[r2SCAN+rVV10] CsTbCdTe3 (Cmcm): vibrational entropy (50 K) = 64.8 J/(mol K), vibrational entropy (100 K) = 142.2 J/(mol K), vibrational entropy (200 K) = 237.6 J/(mol K), vibrational entropy (298 K) = 295.8 J/(mol K), vibrational entropy (600 K) = 399.6 J/(mol K), vibrational entropy (1000 K) = 475.8 J/(mol K)
[DFT (r2SCAN)] NaAmO2 (I41/amd, No. 141): energy above hull = 0.0 meV/atom, cohesive energy = 4.86 eV/atom, states at Fermi level = 0.39 per eV per atom, unenhanced Sommerfeld coefficient = 3.64 mJ/(mol K²), density = 8.39 g/cm³, formation energy with spin-orbit coupling = -2.641 eV/atom
[DFT (r2SCAN)] Sr3PdIn3Sn2 (P-62m, No. 189): energy above hull = 33 meV/atom, cohesive energy = 3.24 eV/atom, states at Fermi level = 0.39 per eV per atom, unenhanced Sommerfeld coefficient = 8.19 mJ/(mol K²), density = 6.25 g/cm³, formation energy with spin-orbit coupling = -0.669 eV/atom
[PBEsol+DMFT] Co2Ag3Al3 (P4/mmm), at 7.5 GPa: electronic heat capacity coefficient γ = 17.552 mJ/(mol K²)
[DFT (r2SCAN)] Ba2CaF6 (Immm): isochoric heat capacity (50 K) = 47.7 J/(mol K), isochoric heat capacity (100 K) = 121.5 J/(mol K), isochoric heat capacity (200 K) = 186.3 J/(mol K), isochoric heat capacity (298 K) = 206.1 J/(mol K), isochoric heat capacity (600 K) = 219.6 J/(mol K), isochoric heat capacity (1000 K) = 222.3 J/(mol K)
[PET-OMAD-S (machine-learned potential)] černýite (Cu2CdSnS4): lowest optical phonon at the zone centre (negative if imaginary) = 59.04 cm⁻¹, mean linear thermal expansion coefficient at 300 K = 5.568 10⁻⁶/K, mean Grüneisen parameter at 300 K = 0.649, heat capacity at constant pressure at 300 K = 184.32 J/(mol K), entropy at 298.15 K = 273.68 J/(mol K)
[PBEsol+DMFT] TiPtSSe3 (P3m1, No. 156): electronic heat capacity coefficient γ = 1.710 mJ/(mol K²)
[PBEsol+DMFT] TaMoSi2C4 (P3m1), at 4 GPa: electronic heat capacity coefficient γ = 8.896 mJ/(mol K²)
[DFT (r2SCAN)] Ti3Nb3Sn2 (R32, No. 155): energy above hull = 44 meV/atom, cohesive energy = 5.26 eV/atom, states at Fermi level = 1.26 per eV per atom, unenhanced Sommerfeld coefficient = 23.76 mJ/(mol K²), density = 7.49 g/cm³, formation energy with spin-orbit coupling = -0.282 eV/atom
[PBEsol+DMFT] Fe2S3 (R-3c, No. 167): electronic heat capacity coefficient γ = 4.950 mJ/(mol K²)
[r2SCAN+U] Mg14CoVO16 (P4/mmm): vibrational entropy (50 K) = 6 J/(mol K), vibrational entropy (100 K) = 48 J/(mol K), vibrational entropy (200 K) = 243 J/(mol K), vibrational entropy (298 K) = 451 J/(mol K), vibrational entropy (600 K) = 925 J/(mol K), vibrational entropy (1000 K) = 1312 J/(mol K)
[DFT (r2SCAN)] MnTi3S6 (P-31c): energy above hull = 0.0 meV/atom, cohesive energy = 5.01 eV/atom, states at Fermi level = 0.44 per eV per atom, unenhanced Sommerfeld coefficient = 10.5 mJ/(mol K²), density = 3.54 g/cm³ [lab value: Mn0.3333TiS2 (alloy): Sommerfeld coefficient 90 mJ/(mol K²)]
[DFT (r2SCAN)] La6Au2C (P21/c, No. 14): energy above hull = 4 meV/atom, cohesive energy = 4.72 eV/atom, states at Fermi level = 0.87 per eV per atom, unenhanced Sommerfeld coefficient = 18.45 mJ/(mol K²), density = 7.56 g/cm³, formation energy with spin-orbit coupling = -0.510 eV/atom
[DFT (r2SCAN)] Ni3Al4(s): volume change on forming from the elements = -4.88 %, heat of formation = -441.7 kJ/mol, energy above competing phases = -1.75 kJ/mol
[DFT (r2SCAN)] InPO4 (I41/amd, No. 141): isochoric heat capacity (50 K) = 13.2 J/(mol K), isochoric heat capacity (100 K) = 41.4 J/(mol K), isochoric heat capacity (200 K) = 78.0 J/(mol K), isochoric heat capacity (298 K) = 99.6 J/(mol K), isochoric heat capacity (600 K) = 130.2 J/(mol K), isochoric heat capacity (1000 K) = 141.6 J/(mol K)
[DFT (r2SCAN)] Ca3Pt2Sn7 (Cmmm, No. 65): energy above hull = 76 meV/atom, cohesive energy = 3.95 eV/atom, states at Fermi level = 0.43 per eV per atom, unenhanced Sommerfeld coefficient = 12.2 mJ/(mol K²), density = 7.25 g/cm³, formation energy with spin-orbit coupling = -0.571 eV/atom